DFT results

r2SCAN+rVV10 gives the BaO(001)/Pd(001) interface (remark: this method failed a lab check: a work of adhesion's change between two substrates) a work of separation (WoS) of 1.26 J/m², an adhesion energy W_ad (capped at twice the metal's surface energy) of 1.26 J/m² and a contact angle (CA) of 114 deg.

DFT (r2SCAN) gives Au5Pd6Ge (space group Immm) a number of electrons in occupied 4d states per Pd atom of 9.4, a band center ε_4d − E_F of occupied Pd states of -2.57 eV, a number of electrons in occupied 5d states per Au atom of 9.7, a band center ε_5d − E_F of occupied Au states of -3.95 eV, a number of electrons in occupied 4s states per Ge atom of 1.4 and a band center ε_4s − E_F of occupied Ge states of -9.40 eV.

DFT (r2SCAN) predicts that PrNiSb2 (space group P4/nmm) has a Pr 5d partial density of states at the Fermi level per eV per Pr atom of 0.58, a Ni 3d partial density of states at the Fermi level per eV per Ni atom of 0.82, a Sb 5s partial density of states at the Fermi level per eV per Sb atom of 0.028 and a Sb 5p partial density of states at the Fermi level per eV per Sb atom of 0.36.

DFT (r2SCAN) gives PbRbIO6 (space group P6322) (at 600 K) a median group velocity v_g of the heat carriers in the direction of maximum thermal conductivity of 1.8 km s⁻¹ and a median phonon scattering time for heat-carrying modes in the direction of best heat conduction of 4.6 ps.

DFT (r2SCAN) gives La2ZrS5 (space group Pnma) (at 600 K) an a-axis lattice thermal conductivity of 0.96 W/mK, a b-axis lattice thermal conductivity of 1.5 W/mK and a κ_L along c of 1.2 W/mK.

DFT (r2SCAN) gives ReMg3N4 (space group Pmn21) a saturation magnetization of 0.11 T.

hybrid DFT (HSE06) predicts that C16H6F4N4 (space group P21/c) has a computed minimum vertical gap between the valence and conduction bands of 3.53 eV and a computed band gap in the presence of spin-orbit coupling of 3.53 eV.

r2SCAN+rVV10 with HSE06 band edges predicts that P-3m1 PtTe2(0001) on Pm-3m ScF3(110) (remark: this method failed a lab check: a barrier's change between two metals on one substrate) has an n-type SBH of 0.805 eV and a p-type SBH of 7.99 eV.

r2SCAN+D3 gives Li2TiGeO5 (space group P4/nmm) a formation energy of -2.56 eV per atom.

r2SCAN+rVV10 gives CsAsCl4 (space group P21) a hole effective mass along the b axis of 1.4 m0, a hole effective mass at 7° from [101] of 8.3 m0 and a hole effective mass at 7° from [10−1] of 49 m0.

DFT (r2SCAN) predicts that Al2GdSi2 (space group P-3m1) has a normalized volume derivative of the magnetic moment, (V/M)(dM/dV) of 0.04 and a bulk modulus −V(∂P/∂V) of 81.3 GPa.

DFT (r2SCAN) gives IrKTe2 (space group P-3m1) an a-axis length of 4.110 Å, a lattice parameter c of 7.720 Å, a ρ of 7.154 g/cc and a mean NN distance of 2.900 Å.

DFT (r2SCAN) gives LaAgOTe (space group P4/nmm) an average Ag Bader charge of 0.16 e, an average La Bader charge of 2.03 e, an average O Bader charge of -1.36 e and an average Te Bader charge of -0.83 e.

r2SCAN+rVV10 gives ZnCd2MgTe4 (space group I-4) (at 300 K) a 100 × F_cubic/F_harmonic at classical thermal displacements of 23, a percentage contribution of four-phonon processes to the scattering of heat-carrying phonons of 21 and a coherence contribution to lattice thermal conductivity in percent of 2.

PBEsol+SOC predicts that ZnPt2Fe (space group P4/mmm) has a DOS within ~0.2 eV of E_F of 0.494 states/eV per atom, a largest single-site spin moment (m_max) of 2.987 μ_B and a largest absolute orbital contribution to an atom's magnetic moment of 0.069 μ_B.

DFT (r2SCAN) predicts that the (10-1) surface of Fe3CoSi4 (space group P1) has a surface energy per unit area of 2.26 J/m².